DFT results

crystal & symmetry & functional & remark & result \\
\hline
Cd4CF4 & I4/mmm & SevenNet-l3i5 (machine-learned potential) & - & cell volume V (18 atoms) 257.2 Å³ \\
NaNGeO & R3m & DFT (PBEsol) & - & cell volume V (hexagonal axes) 208.1 Å³; number of atoms in the cell 12 \\
LiCu3Sn2O6 & C2/m & r2SCAN meta-GGA & - & cell volume V 298.3 Å³; number of atoms in the cell 24 \\
Cs2InBr5 & P4/mmm & DFT (PBEsol) & - & cell volume V 318.2 Å³; number of formula units Z 1; volume per atom 39.78 Å³ \\
Fe6BP & C2 & DFT (PBE) & - & cell volume V 334.7 Å³; number of formula units Z 4; volume per atom 10.46 Å³ \\
TiNbPdZn & P4mm & r²SCAN+D3(BJ) & - & cell volume V 61.92 Å³; number of atoms in the cell 4 \\
BaSnS3 & C2/m & r2SCAN meta-GGA & - & cell volume V 525.3 Å³; number of atoms in the cell 20 \\
AgNa2AsS4 & Pmn21 & PET-OMat-S (machine-learned potential) & - & cell volume V 410.1 Å³; number of formula units Z 2; volume per atom 25.63 Å³ \\
NbVN2 & P-62m & DFT (PBEsol) & - & cell volume V (12 atoms) 115.0 Å³ \\
ordered Mg0.75Zn0.25O & P-43m & PET-OMat-S (machine-learned potential) & - & cell volume V (8 atoms) 98.32 Å³ \\
gupeiite (triiron silicide) & - & HISS & doubtful & cell volume V (16 atoms) 190.0 Å³; volume per atom 11.87 Å³ \\
rock salt caesium fluoride & Fm-3m & r2SCAN meta-GGA & - & cell volume V 217.5 Å³; number of atoms in the cell 8 \\